Simulation summary

According to r²SCAN with HSE06 band edges, antisite Mg on the Ba sublattice (Mg(Ba)) in norsethite barium magnesium carbonate [R-3c, no. 167] (remark: further charges may be stable) has a (+/0) level relative to the valence band maximum of 1.08 eV and a (+/0) level's depth below the conduction band minimum of 5.20 eV.

At the HSE06 level, a native O interstitial (O(i)) in calcium bismuth oxide (Ca4Bi2O) [I4/mmm, no. 139] (remark: further charges may be stable) shows a (0/2-) level relative to the valence band maximum of 0.55 eV and a (0/2-) level's depth below the conduction band minimum of 0.88 eV.

According to HSE06, N on O's site in Ba2Zr7O16 [R-3] (site 18f at 0.01 0.29 0.14) has a (3+/2+) level relative to the valence band maximum of 0.95 eV, a (3+/2+) level's depth below the conduction band minimum of 4.47 eV, a (2+/+) level relative to the valence band maximum of 1.97 eV, a (2+/+) level's depth below the conduction band minimum of 3.45 eV, a (+/-) level relative to the valence band maximum of 2.06 eV and a (+/-) level's depth below the conduction band minimum of 3.36 eV.

According to r²SCAN+rVV10 with HSE06 band edges, a Te monovacancy (V(Te)) in sodium praseodymium telluride (NaPrTe2) [Fd-3m, no. 227] (remark: further charges may be stable; 4f levels left out) has a (2+/+) level relative to the valence band maximum of 1.12 eV and a (2+/+) level's depth below the conduction band minimum of 0.51 eV.

According to r²SCAN with HSE06 band edges, Sc on Sb's site in Sr2ScSbO6 [P21/c] (remark: further charges may be stable) has a (-/2-) level relative to the valence band maximum of 1.26 eV and a (-/2-) level's depth below the conduction band minimum of 4.45 eV.

At the r²SCAN with HSE06 band edges level, Ti-site Nb (Nb(Ti)) in copper magnesium titanium sulfide (Cu2MgTiS4) [I-42m, no. 121] (remark: further charges may be stable) shows a (+/0) level relative to the valence band maximum of 1.42 eV and a (+/0) level's depth below the conduction band minimum of 0.52 eV.

At the HSE06 level, Al-site Si (Si(Al)) in melt-quenched amorphous Al0.2857Mg0.1429O0.5714 (averaged over sites) (remark: this method failed its lab check; a learned potential made the glass) shows a (+/-) level relative to the valence band maximum of 4.63 eV and a (+/-) level's depth below the conduction band minimum of 0.55 eV.

At the r²SCAN with HSE06 band edges level, Ba-site K (K(Ba)) in double perovskite Ba2CaTeO6 (remark: further charges may be stable) shows a (0/-) level relative to the valence band maximum of 0.82 eV and a (0/-) level's depth below the conduction band minimum of 4.40 eV.

At the r²SCAN+rVV10 with HSE06 band edges level, Cd on Sn's site in chalcopyrite CdSnAs2 [I-42d] (remark: further charges may be stable) shows a (-/2-) level relative to the valence band maximum of 0.15 eV and a (-/2-) level's depth below the conduction band minimum of 0.13 eV.

According to HSE06, Si-site Zr (Zr(Si)) in melt-quenched amorphous N0.5714Si0.4286 (averaged over sites) (remark: this method failed its lab check in oxides; a learned potential made the glass) has a (0/-) level relative to the valence band maximum of 3.28 eV and a (0/-) level's depth below the conduction band minimum of 0.93 eV.

At the DD-RSH-CAM level, Ca-site La (La(Ca)) in calcium silver antimonide (CaAgSb) [Pnma, no. 62] (remark: further charges may be stable) shows a (+/0) level relative to the valence band maximum of 0.40 eV and a (+/0) level's depth below the conduction band minimum of 0.02 eV.

According to r²SCAN with HSE06 band edges, an In monovacancy (V(In)) in AgIn(SO4)2 [C2/m, no. 12] (remark: further charges may be stable) has a (2-/3-) level relative to the valence band maximum of 2.52 eV and a (2-/3-) level's depth below the conduction band minimum of 1.79 eV.

At the r2SCAN level, the Cl interstitial complexed with substitutional Sb (Cl(i)–Sb(Si)) in elemental silicon (remark: Sb_Si–Cl_i(+2) is lower with its parts further apart) shows a (2+/0) level relative to the valence band maximum of 0.39 eV.

At the r²SCAN+rVV10 with HSE06 band edges level, Mn on Pt's site in 1T-PtS2 [P-3m1] shows a (0/-) level relative to the valence band maximum of 0.90 eV and a (0/-) level's depth below the conduction band minimum of 0.33 eV.

At the HSE06 level, an O monovacancy (V(O)) in barium strontium oxide (Ba5SrO6) [C2/m, no. 12] (on the 8j site with fractional coordinates 0.24, 0.34, 0.74) (remark: further charges may be stable) shows a (2+/+) level relative to the valence band maximum of 2.41 eV and a (2+/+) level's depth below the conduction band minimum of 1.07 eV.

According to HSE06, a Sn monovacancy (V(Sn)) in lead tin telluride (PbSnTe2) [R3m, no. 160] has a (0/-) level relative to the valence band maximum of 0.00 eV, a (0/-) level's depth below the conduction band minimum of 0.53 eV, a (-/2-) level relative to the valence band maximum of 0.02 eV and a (-/2-) level's depth below the conduction band minimum of 0.50 eV.

At the r²SCAN with HSE06 band edges level, a native O interstitial (O(i)) in double perovskite La2ZnPtO6 (remark: further charges may be stable) shows a (0/2-) level relative to the valence band maximum of 2.19 eV and a (0/2-) level's depth below the conduction band minimum of 1.16 eV.

At the r2SCAN level, Ca-site Y complexed with Ca-site Y (Y(Ca)–Y(Ca)) in calcium difluoride [Fm-3m, no. 225] (remark: the host may rearrange around Y_Ca–Y_Ca(0); the host may rearrange around Y_Ca–Y_Ca(-1)) shows a (0/-) level relative to the valence band maximum of 7.49 eV.

According to HSE06, S on F's site in SrCaF4 [R-3m] (site 6c at 0 0 0.13) (remark: further charges may be stable) has a (0/-) level relative to the valence band maximum of 4.84 eV and a (0/-) level's depth below the conduction band minimum of 4.20 eV.

According to HSE06, a native Ni interstitial (Ni(i)) in calcium nickel oxide (Ca4NiO6) [R-3c, no. 167] (remark: further charges may be stable) has a (2+/+) level relative to the valence band maximum of 1.12 eV, a (2+/+) level's depth below the conduction band minimum of 1.92 eV, a (+/0) level relative to the valence band maximum of 1.92 eV and a (+/0) level's depth below the conduction band minimum of 1.12 eV.

At the r²SCAN with HSE06 band edges level, B-site C (C(B)) in magnesium heptaboride [Imma, no. 74] (8h site at (0, 0.14, 0.38)) shows a (+/0) level relative to the valence band maximum of 2.11 eV and a (+/0) level's depth below the conduction band minimum of 0.05 eV.

At the HSE06 level, Cl on Se's site in AgGaP2Se6 [P-31c] shows a (+/-) level relative to the valence band maximum of 0.97 eV and a (+/-) level's depth below the conduction band minimum of 0.39 eV.

At the r2SCAN level, the Cl interstitial (Cl(i)) in melt-quenched amorphous In0.1429Ga0.1429Zn0.1429O0.5714 (averaged over sites) (remark: the same calculation in HSE06 failed its lab check; a learned potential made the glass) shows a (+/0) level relative to the valence band maximum of 0.87 eV, a (0/-) level relative to the valence band maximum of 0.39 eV and a (+/-) level relative to the valence band maximum of 0.63 eV.

According to HSE06, antisite Mo on the Sc sublattice (Mo(Sc)) in scandium molybdenum oxide (Sc6MoO12) [R-3, no. 148] (remark: further charges may be stable) has a (3+/2+) level relative to the valence band maximum of 2.76 eV, a (3+/2+) level's depth below the conduction band minimum of 1.03 eV, a (2+/+) level relative to the valence band maximum of 3.07 eV and a (2+/+) level's depth below the conduction band minimum of 0.73 eV.